Simulation summary

With r2SCAN, we obtain for LiCuAlBS4 [Pc] an energy separation to the next conduction band at the CBM of 0.95 eV, a minimum splitting between the top two valence bands near the VBM of 0.01 eV, a hole effective mass in the lightest direction of 1.69 m₀, a maximum eigenvalue of the hole effective-mass tensor of 3.88 m₀, an absolute VBM offset between spin channels of 0.00 eV and a VB1–VB2 splitting at the VBM of 0.31 eV.